First-principles data

[PET-MAD-S 1.6+D3(BJ) (machine-learned potential)] zinc-blende tin monocarbide: E − E(P3m1) = 1.45 meV per atom